First-principles data

kyawthuite (BiSbO4) (C2/c), interstitial Sb by r2SCAN with HSE06 band edges (remark: further charges may be stable) => PL FWHM (300 K, hole capture, initial charge +2) 0.51 eV
PtN2S2 (C2/m), substitutional Si impurity at the N site (Si_N) by r2SCAN+rVV10 with HSE06 band edges => PL FWHM (300 K, hole capture, initial charge -1) 0.34 eV
CdSbS2Cl (Pnma), Cl-on-S antisite (Cl_S), 4c site (0.24, 0.25, 0.33) by r2SCAN with HSE06 band edges => PL FWHM (300 K, hole capture, initial charge -1) 0.56 eV
Sr2MgTeO6 (C2/m), O vacancy, site 8j at 0.02 0.26 0.28 by r2SCAN with HSE06 band edges (remark: further charges may be stable) => emission linewidth at 300 K for electron capture by the +1 charge state 0.74 eV
SrMg3SiN4 (I41/a), substitutional C impurity at the N site (C_N), Wyckoff position 16f (0.05, 0.08, 0.2) by r2SCAN with HSE06 band edges => emission linewidth at 300 K for electron capture by the 0 charge state 0.58 eV
Ca2Zr3O8 (C2/m), Zr-on-Ca antisite (Zr_Ca) by r2SCAN with HSE06 band edges (remark: further charges may be stable) => PL FWHM (300 K, hole capture, initial charge +1) 0.61 eV
CsErZnSe3 (Cmcm), Mg on Er's site by r2SCAN+rVV10 with HSE06 band edges (remark: further charges may be stable) => emission linewidth at 300 K for electron capture by the 0 charge state 0.52 eV
ZrGeO4 (I41/a), O interstitial (O_i) by r2SCAN with HSE06 band edges => emission linewidth at 300 K for electron capture by the +1 charge state 0.66 eV
BaP4Te2 (Pnma), substitutional Ge impurity at the P site (Ge_P), 4c site (0.38, 0.25, 0.12) by r2SCAN+rVV10 with HSE06 band edges => emission linewidth at 300 K for electron capture by the 0 charge state 0.27 eV
Ag2GaAlTe4 (I-4), substitutional vanadium impurity at the Ga site by r2SCAN+rVV10 with HSE06 band edges => PL FWHM (300 K, hole capture, initial charge -1) 0.26 eV
titanite-type CaAlTaO5, substitutional Si impurity at the Al site (Si_Al) by r2SCAN with HSE06 band edges (remark: further charges may be stable) => PL FWHM (300 K, hole capture, initial charge 0) 0.70 eV
Y3CuGeS7 (P63), Ge-on-Y antisite (Ge_Y) by r2SCAN with HSE06 band edges => emission linewidth at 300 K for electron capture by the 0 charge state 0.35 eV